Computed values

r²SCAN with HSE06 band edges run on ReSi on Ge(001) finished: Ec − EF at the interface = 0.708 eV, EF − Ev at the interface = -0.0556 eV
r²SCAN with HSE06 band edges run on LaSi on Si(001), with segregated Ga (remark: this method failed its lab check) finished: Ec − EF at the interface = 0.21 eV, EF − Ev at the interface = 0.90 eV
r²SCAN with HSE06 band edges run on Yb on AlGaAs2(110) (remark: this method failed a lab check: a barrier's change between two contacts on one III–V crystal; this method failed a lab check: a barrier's change between two nitrides or other such compounds on Si or Ge) finished: Ec − EF at the interface = 0.68 eV, EF − Ev at the interface = 1.06 eV
r²SCAN with hybrid band edges run on a-La₀.₈Dy₀.₂O₁.₅/4H-SiC gate stack (remark: a learned potential made the glass; this method failed a lab check: barrier for electrons; 4f levels left out) finished: conduction-band offset (La₀.₈Dy₀.₂O₁.₅ minus 4H-SiC) = 0.093 eV
r²SCAN with HSE06 band edges run on Na on CdS(10-10) (remark: this method failed a lab check: a barrier's change between two contacts on one III–V crystal; this method failed a lab check: a barrier's change between two nitrides or other such compounds on Si or Ge) finished: Ec − EF at the interface = -0.44 eV, EF − Ev at the interface = 2.60 eV
r²SCAN with HSE06 band edges run on MoNi4 on GaN(000-1) (remark: this method failed its lab check) finished: Ec − EF at the interface = 0.93 eV, EF − Ev at the interface = 2.22 eV
r²SCAN+rVV10 with HSE06 band edges run on Re(0001)/SnO₂(101) interface (remark: the interface didn't stay intact) finished: Ec − EF at the interface = -0.11 eV
r²SCAN+rVV10 with HSE06 band edges run on Mg(0001) on top of Li₂CeN₂(0001) (remark: this method failed a lab check: a barrier's change between two metals on one substrate) finished: Ec − EF at the interface = 1.13 eV, EF − Ev at the interface = 1.55 eV
r²SCAN+rVV10 with HSE06 band edges run on PtSi(100) on top of Sr₂Si(010) (remark: this method failed a lab check: a barrier's change between two metals on one substrate) finished: Ec − EF at the interface = 0.0177 eV, EF − Ev at the interface = 0.774 eV
r2SCAN run on As in place of Si at the interface of NiSi(212) on Si(001), 1.69×10¹⁴ per cm² (remark: a nearly equal site gives another shift; an idealized interface; this method failed its lab check) finished: electron Schottky barrier height = 0.26 eV, valence-band Schottky barrier = 0.52 eV
r²SCAN+rVV10 with HSE06 band edges run on Ni₂Ge(001) on top of MgGeN₂(010) (remark: this method failed a lab check: a barrier's change between two metals on one substrate) finished: Ec − EF at the interface = 1.87 eV, EF − Ev at the interface = 2.30 eV
r²SCAN+rVV10 with HSE06 band edges run on Pt(111)/Sb₂O₃(100) interface finished: Ec − EF at the interface = 1.72 eV
r²SCAN+rVV10 with HSE06 band edges run on Pt₂B(0001) on top of BaSiN₂(010) (remark: this method failed a lab check: a barrier's change between two metals on one substrate) finished: Ec − EF at the interface = 3.72 eV, EF − Ev at the interface = 0.415 eV
r²SCAN+rVV10 with HSE06 band edges run on monolayer MoS₂ contacted by HfN(100) (remark: this method failed a lab check: a barrier's change between two contacts, against spectra) finished: Ec − EF at the interface = 0.335 eV, EF − Ev at the interface = 1.743 eV
r²SCAN+rVV10 with HSE06 band edges run on Ir(111)/MgSiN₂(100) interface finished: Ec − EF at the interface = 3.52 eV
r²SCAN+rVV10 with HSE06 band edges run on Cu(001)/CdF₂(110) interface finished: Ec − EF at the interface = 0.74 eV
r²SCAN+rVV10 with HSE06 band edges run on ZrGe(110) on top of Si(100) (remark: this method failed a lab check: a barrier's change between two metals on one substrate) finished: Ec − EF at the interface = 0.516 eV, EF − Ev at the interface = 0.600 eV
HSE06 run on Al(001)/GaAs(001) interface with As termination and Te on the As site, 1.56×10¹⁴ per cm² (remark: an idealized interface; the same calculation in r2SCAN failed its lab check on Si and Ge) finished: electron Schottky barrier height = 0.35 eV, valence-band Schottky barrier = 1.00 eV
r²SCAN+rVV10 with HSE06 band edges run on Zn(0001) on TiO2(101) (rutile structure) finished: Ec − EF at the interface = 0.307 eV
r²SCAN+rVV10 with HSE06 band edges run on NbPd₃(001) on top of PbBrF(001) (remark: this method failed a lab check: a barrier's change between two metals on one substrate) finished: Ec − EF at the interface = -0.0277 eV, EF − Ev at the interface = 3.29 eV
r²SCAN+rVV10 with HSE06 band edges run on P63/mmc Tc(0001) on Fddd Ag2SO4(001) (remark: this method failed a lab check: a barrier's change between two metals on one substrate) finished: Ec − EF at the interface = 1.38 eV, EF − Ev at the interface = 1.78 eV
r²SCAN+rVV10 with HSE06 band edges run on Zr(0001) on top of BeTe(110) (remark: this method failed a lab check: a barrier's change between two metals on one substrate) finished: Ec − EF at the interface = 0.97 eV, EF − Ev at the interface = 1.42 eV
r²SCAN+rVV10 with HSE06 band edges run on In(101) on Ga2O3(100) (β-gallia structure) finished: Ec − EF at the interface = 0.306 eV
r²SCAN with HSE06 band edges run on VN/H-terminated diamond(001) interface (remark: this method failed its lab check) finished: Ec − EF at the interface = 4.97 eV, EF − Ev at the interface = 0.33 eV
r²SCAN+rVV10 with HSE06 band edges run on I-43d Y2C3(110) on Cmcm BaPdS2(110) (remark: this method failed a lab check: a barrier's change between two metals on one substrate) finished: Ec − EF at the interface = 0.0766 eV, EF − Ev at the interface = 1.13 eV
r²SCAN+rVV10 with HSE06 band edges run on Pt₃Ge(101) on top of BaSnO₃(100) (remark: this method failed a lab check: a barrier's change between two metals on one substrate) finished: Ec − EF at the interface = 0.14 eV, EF − Ev at the interface = 2.45 eV
r2SCAN run on TiSi(010)/Si(110) interface (remark: an idealized interface; this method failed its lab check) finished: electron Schottky barrier height = 0.29 eV, valence-band Schottky barrier = 0.49 eV
r²SCAN with hybrid band edges run on a-Ti₀.₈Ga₀.₂O₁.₉/GaN gate stack (remark: a learned potential made the glass; this method failed a lab check: barrier for electrons) finished: conduction-band offset (Ti₀.₈Ga₀.₂O₁.₉ minus GaN) = 0.649 eV
r²SCAN with hybrid band edges run on amorphous Ga0.6Al0.4O1.5 on 4H-SiC (remark: a learned potential made the glass; this method failed a lab check: barrier for electrons) finished: conduction-band offset (Ga₀.₆Al₀.₄O₁.₅ minus 4H-SiC) = -0.475 eV
r²SCAN with HSE06 band edges run on Pd₃B/AlGaAs₂(110) interface (remark: this method failed its lab check) finished: Ec − EF at the interface = 0.82 eV, EF − Ev at the interface = 0.92 eV
r²SCAN+rVV10 with HSE06 band edges run on ThN(110) on top of In₂O₃(110) (remark: this method failed a lab check: a barrier's change between two metals on one substrate) finished: Ec − EF at the interface = -0.71 eV, EF − Ev at the interface = 3.32 eV
r²SCAN+rVV10 with HSE06 band edges run on LaPd₃(110) on top of CaMg₂Sb₂(0001) (remark: this method failed a lab check: a barrier's change between two metals on one substrate) finished: Ec − EF at the interface = 0.978 eV, EF − Ev at the interface = 0.196 eV